compound  space group  case  theory  remark  substitution energy E_sub [eV]
tetragonal Pd6MnCr  P4/mmm  Sb_Cr center, substituted fraction x = 1/4  PBEsol  -  -1.6
tetragonal PdMoTi2  P4/mmm  Mn_Mo center, substituted fraction x = 1/8  HSE06  -  1.3
rhombohedral Fe4Mn3  R3  Ru_Fe center (site 2 of 2), substituted fraction x = 1/20  HSE06  doubtful: it includes the strain energy of another functional's geometry  -11.9
cubic MgSr3P  Pm-3m  Sb_P center, substituted fraction x = 1/8  AM05  doubtful: it includes the strain energy of another functional's geometry  1.1